First-principles data

uranium iridium germanide (UIr2Ge2) (P4/nmm) / r²SCAN / imaginary part of the interband dielectric function at 3 eV 13 / imaginary part of the interband dielectric function at 5 eV 9.6
HfPt7Ge2 (I4/mmm) / r²SCAN / imaginary part of the interband dielectric function at 0.5 eV 28 / imaginary part of the interband dielectric function at 0.75 eV 26 / imaginary part of the interband dielectric function at 1 eV 23 / imaginary part of the interband dielectric function at 1.25 eV 19 / imaginary part of the interband dielectric function at 1.5 eV 23 / imaginary part of the interband dielectric function at 2 eV 32
Ti4V2Si3C3 (C2/c) / r²SCAN / imaginary part of the interband dielectric function at 0.5 eV 60 / imaginary part of the interband dielectric function at 0.75 eV 35 / imaginary part of the interband dielectric function at 1 eV 25 / imaginary part of the interband dielectric function at 1.25 eV 20 / imaginary part of the interband dielectric function at 1.5 eV 20 / imaginary part of the interband dielectric function at 2 eV 16
Ti5Ir4Zn (P4/mmm) / r²SCAN / imaginary part of the interband dielectric function at 3 eV 19 / imaginary part of the interband dielectric function at 5 eV 14
Cu5SeS2 (I4/mmm) / r2SCAN+rVV10 / imaginary part of the interband dielectric function at 0.5 eV 19 / imaginary part of the interband dielectric function at 0.75 eV 4.7 / imaginary part of the interband dielectric function at 1 eV 1.7 / imaginary part of the interband dielectric function at 1.25 eV 1.1 / imaginary part of the interband dielectric function at 1.5 eV 1.3 / imaginary part of the interband dielectric function at 2 eV 6.1
intermetallic SrPd2AlSn (P4/nmm) / r²SCAN / imaginary part of the interband dielectric function at 3 eV 5.5 / imaginary part of the interband dielectric function at 5 eV 5.7
CuNb2S4 (P3m1) / r2SCAN+rVV10 / imaginary part of the interband dielectric function at 3 eV 13 / imaginary part of the interband dielectric function at 5 eV 9.8
intermetallic Sr2Pt2Al (C2/c) / r²SCAN / imaginary part of the interband dielectric function at 0.5 eV 56 / imaginary part of the interband dielectric function at 0.75 eV 42 / imaginary part of the interband dielectric function at 1 eV 39 / imaginary part of the interband dielectric function at 1.25 eV 33 / imaginary part of the interband dielectric function at 1.5 eV 21 / imaginary part of the interband dielectric function at 2 eV 15
MgSc2Zr3N6 (C2/m) / r²SCAN / imaginary part of the interband dielectric function at 3 eV 2.7 / imaginary part of the interband dielectric function at 5 eV 4.6
WMoSi4 (P4/mmm) / r²SCAN / imaginary part of the interband dielectric function at 3 eV 25 / imaginary part of the interband dielectric function at 5 eV 24
intermetallic CaZrPd6 (P4/mmm) / r²SCAN / imaginary part of the interband dielectric function at 3 eV 14 / imaginary part of the interband dielectric function at 5 eV 7.8
intermetallic SrMgCu2 (Pmmn) / r²SCAN / imaginary part of the interband dielectric function at 0.5 eV 49 / imaginary part of the interband dielectric function at 0.75 eV 30 / imaginary part of the interband dielectric function at 1 eV 24 / imaginary part of the interband dielectric function at 1.25 eV 19 / imaginary part of the interband dielectric function at 1.5 eV 14 / imaginary part of the interband dielectric function at 2 eV 7.2
intermetallic CaPd4AuSn2 (R-3m) / r²SCAN / imaginary part of the interband dielectric function at 3 eV 11 / imaginary part of the interband dielectric function at 5 eV 6.5
Sc3Ru3As2P (P-62m) / r²SCAN / imaginary part of the interband dielectric function at 3 eV 19 / imaginary part of the interband dielectric function at 5 eV 9.1
palladium bismuth selenide (Pd8Bi2Se) (C2/m) / r²SCAN / imaginary part of the interband dielectric function at 3 eV 13 / imaginary part of the interband dielectric function at 5 eV 6.3
hafnium molybdenum nitride (Hf5MoN6) (C2/m) / r²SCAN / imaginary part of the interband dielectric function at 0.5 eV 13 / imaginary part of the interband dielectric function at 0.75 eV 6.7 / imaginary part of the interband dielectric function at 1 eV 11 / imaginary part of the interband dielectric function at 1.25 eV 30 / imaginary part of the interband dielectric function at 1.5 eV 40 / imaginary part of the interband dielectric function at 2 eV 24